First-principles data

Ga1 Nb1 Zr1 in I4/mmm, uniaxial strain ε = +2% along [110]
functional: mBEEF
density of states within about 0.2 eV of the Fermi energy: 0.845 states/eV per atom

Mg2PdPt9 in P4/mmm
functional: r2SCAN
average QTAIM atomic volume of Mg: 4.9 Å3
average QTAIM atomic volume of Pd: 13.6 Å3
average QTAIM atomic volume of Pt: 17.6 Å3